First-principles data

Formula & Symmetry & Functional & Result \\
\hline
Pt$_{4}$Cu$_{5}$Ge & P$\bar{1}$, triclinic & r2SCAN meta-GGA & principal component of the electric field gradient at the germanium site 9.97 ×10²¹ V/m²; asymmetry parameter of the electric field gradient at Ge 0.26; magnitude of e²qQ/h at the Ge site 47.2 MHz; highest ν$_{NQR}$(Ge) 7.83 MHz \\
BaNi$_{5}$Ge$_{2}$ & Immm, orthorhombic & r2SCAN meta-GGA & principal component of the electric field gradient at the barium site -9.18 ×10²¹ V/m²; asymmetry parameter of the electric field gradient at Ba 0.35; magnitude of e²qQ/h at the Ba site 52.4 MHz; highest ν$_{NQR}$(Ba) 26.7 MHz; principal component of the electric field gradient at the germanium site 3.81 ×10²¹ V/m²; asymmetry parameter of the electric field gradient at Ge 0.47 \\
H2MnSe2 & C2/m, No. 12 & r²SCAN+rVV10 & principal component of the electric field gradient at the manganese site 0.18 ×10²¹ V/m²; asymmetry parameter of the electric field gradient at Mn 0.10; magnitude of e²qQ/h at the Mn site 1.41 MHz; highest ν$_{NQR}$(Mn) 0.423 MHz; principal component of the electric field gradient at the hydrogen site 3.23 ×10²¹ V/m²; asymmetry parameter of the electric field gradient at H 0.00 \\
LaCoAl$_{6}$ & P4/mmm, tetragonal & r2SCAN meta-GGA & principal component of the electric field gradient at the lanthanum site 9.95 ×10²¹ V/m²; asymmetry parameter of the electric field gradient at La 0.00; magnitude of e²qQ/h at the La site 49.6 MHz; highest ν$_{NQR}$(La) 10.6 MHz; principal component of the electric field gradient at the cobalt site 1.89 ×10²¹ V/m²; asymmetry parameter of the electric field gradient at Co 0.00 \\